DFT results

With r2SCAN meta-GGA, we obtain for the complex formed by a missing La atom and interstitial H (v(La)–H(i)) in hexagonal La2O3 (P-3m1) (remark: the host may rearrange around v_La–H_i(+1); the host may rearrange around v_La(0)) a binding energy Eb (isolated defects minus complex) for (v(La)-H(i))^+ formed from v(La)^0 + H(i)^+ of 1.17 eV. Calculations on the complex formed by a F dopant on an O site and a F dopant on an O site (F(O)–F(O)) in β-Ga2O3 (C2/m) with HSE06 hybrid DFT yield a binding energy Eb (isolated defects minus complex) for (F(O)-F(O))^2+ formed from F(O)^+ + F(O)^+ of -0.26 eV.